Calculated properties

At the r²SCAN+rVV10+SOC level, a neutral Cu vacancy in Y2ScNiCu2Al3 (Amm2) (36-atom cell) shows a D(E) averaged from about 0.4 eV below to about 0.4 eV above E$_F$ of 0.676 states/eV per atom.
According to r²SCAN-L, Hf3Ti3Ru4Ir2 (P4/mmm) has a D(E) averaged from about 0.4 eV below to about 0.4 eV above E$_F$ of 0.725 states/eV per atom.